DFT results

DFT (LDA) predicts that AlRu2Mo (No. 225) has a cell volume V of 217.9 Å³ and a number of formula units Z of 4.

DFT (r2SCAN) predicts that B2 ScAg (Pm-3m) has a unit cell volume (Z = 1) of 39.95 Å³.

DFT (LDA) gives IrCo3C (No. 221) (remark: doubtful) a volume of the conventional unit cell (5 atoms) of 49.98 Å³.

hybrid DFT (HSE06) predicts that Cu5Si (P-62m) has a unit cell volume (6 atoms) of 71.75 Å³.

DFT (PBE) predicts that In2GaAlAs4 (P3m1) has a conventional cell volume (8 atoms) of 212.7 Å³.

r2SCAN+rVV10 predicts that Rh2CuTlSe4 (No. 160) has a unit-cell volume (hexagonal axes) of 494.9 Å³ and a number of atoms in the cell of 24.

hybrid DFT (HSE06) predicts that VPd2 (Immm) has a unit cell volume (6 atoms) of 83.86 Å³ and a volume per atom of 13.98 Å³.

DFT (PBEsol) gives MoPt5 (P-62m) a cell volume (6 atoms) of 89.82 Å³.

DFT (r2SCAN) predicts that RbLiCdO2 (C2/m) has a conventional cell volume of 324.6 Å³, a number of atoms in the cell of 20 and a volume per atom of 16.23 Å³.

PET-OMat-S (machine-learned potential) gives Ga3Zn5La2 (No. 115) a unit-cell volume (10 atoms) of 200.4 Å³.

DFT (LDA) gives WHfS2Se2 (No. 164) a cell volume V (Z = 1) of 117.2 Å³ and a volume per atom of 19.53 Å³.

DFT (r2SCAN) predicts that ThAl3 (P63/mmc) has a volume of the conventional unit cell of 169.8 Å³, a number of atoms in the cell of 8 and a volume per atom of 21.22 Å³.

DFT (r2SCAN) predicts that Ga9Ir3Ho2 (No. 63) has a volume of the conventional unit cell of 917.3 Å³ and a number of atoms in the cell of 56.

PBE+U predicts that hafnium titanate (HfTiO4) (No. 119) has a volume of the unit cell of 157.6 Å³ and a number of atoms in the cell of 12.

DFT (r2SCAN) predicts that Pb2Rh (No. 140) has a conventional cell volume of 266.0 Å³, a number of formula units Z of 4 and a volume per atom of 22.17 Å³.

hybrid DFT (HSE06) gives Hf2Mo (P4/mmm) a unit cell volume of 118.7 Å³ and a number of atoms in the cell of 6.

PET-OMat-S (machine-learned potential) predicts that Sn3GeO8 (No. 12) has a unit cell volume of 284.9 Å³ and a number of atoms in the cell of 24.

DFT (r2SCAN) predicts that In3Ba9O2 (No. 164) has a unit cell volume of 521.6 Å³ and a number of formula units Z of 1.

DFT (LDA) gives Cu3RuMg4 (No. 123) a unit cell volume (Z = 1) of 113.8 Å³.

r2SCAN+U+rVV10 predicts that ReFeF7 (No. 69) has a conventional cell volume (Z = 8) of 1017 Å³ and a volume per atom of 14.13 Å³.

DFT (PBEsol) gives In2Na2S3Te (No. 5) a volume of the conventional unit cell of 453.2 Å³ and a number of atoms in the cell of 16.

MACE-MPA-0 (machine-learned potential) predicts that Co3W3Ge2Si (No. 174) has a unit cell volume of 117.0 Å³ and a number of formula units Z of 1.

DFT (r2SCAN) gives Bi6FeMn5 (No. 148) a cell volume (hexagonal axes, Z = 3) of 856.4 Å³.

DFT (r2SCAN) predicts that Ni3Pd2Sb6 (P-3m1) has a cell volume of 214.1 Å³, a number of formula units Z of 1 and a volume per atom of 19.46 Å³.